We ran r²SCAN+U on Cu<sub>2</sub>Co<sub>3</sub>O<sub>5</sub> [R3m] and found that its calculated density is 6.23 g/cm^3 and its E<sub>hull</sub> (compound itself excluded from the hull) is 47 meV per atom.
When Ba<sub>3</sub>P<sub>2</sub>Se<sub>8</sub> [P2<sub>1</sub>/c] is calculated with r²SCAN+rVV10, the E above hull is 7 meV per atom, the cohesive energy per atom is 4.03 eV per atom and the calculated density is 4.83 g/cm^3.